Computed values

Bi2GdO4I (P4/mmm)
functional: DFT (r2SCAN)
magnetic transition temperature (MFA): 1.3 K
Weiss temperature θW: -3.0 K
magnon bandwidth W: 0.098 meV
maximum magnon velocity: 0.033 km s⁻¹

MnBiBa2S5 (Cmc21)
functional: r²SCAN+rVV10
magnetic transition temperature (MFA): 130 K
Weiss temperature θW: -40 K

V5Fe4P4 (I4/m)
functional: DFT (r2SCAN)
magnetic transition temperature (MFA): 1370 K
Weiss temperature θW: 1310 K
magnon bandwidth W: 720 meV

NiSrBaO4 (I4mm)
functional: DFT (r2SCAN)
magnetic transition temperature (MFA): 482 K
Weiss temperature θW: 482 K
magnon bandwidth W: 744 meV

PdMn2Cs4F12 (I41/amd)
functional: r²SCAN+U
magnetic transition temperature (MFA): 7.2 K
Weiss temperature θW: -20 K
magnon bandwidth W: 1.8 meV

FeZnRb2Cs4O5 (Cm)
functional: r²SCAN+U
magnetic transition temperature (MFA): 3.0 K
Weiss temperature θW: -3.3 K

Mn2BaPN (Cmcm)
functional: DFT (r2SCAN)
magnetic transition temperature (MFA): 1640 K
Weiss temperature θW: -3330 K
magnon bandwidth W: 204 meV
minimum spin-wave velocity: 23 km s⁻¹

MgV2O10P2 (P1)
functional: r²SCAN+U
magnetic transition temperature (MFA): 21 K
Weiss temperature θW: 21 K

MoSc3C4 (Immm)
functional: DFT (r2SCAN)
magnetic transition temperature (MFA): 95 K
magnon bandwidth W: 98 meV

CuFeCr4Se4S4 (F-43m)
functional: DFT (r2SCAN)
magnetic transition temperature (MFA): 266 K